Calculated properties

When CuSiO3 (Cmcm) (double counting: following, bands: pbesol, kelvin: 600) is calculated with PBEsol+DMFT at 600 K, the percentage of magnetic-ion-derived states at the poorer edge of the DMFT gap E_g, reported as 0 if E_g is zero or set by a wide band is 40 %.

We ran r²SCAN+SOC on electrons as charge carriers in orthorhombic YScO3 (#74) and found that its Seebeck coefficient at room temperature and a carrier concentration of 1e+18 cm⁻³ is -461 uV/K, its Seebeck coefficient at room temperature and a carrier concentration of 1e+19 cm⁻³ is -267 uV/K, its Seebeck coefficient at room temperature and a carrier concentration of 1e+20 cm⁻³ is -104 uV/K and its Seebeck coefficient at room temperature and a carrier concentration of 1e+21 cm⁻³ is -46 uV/K.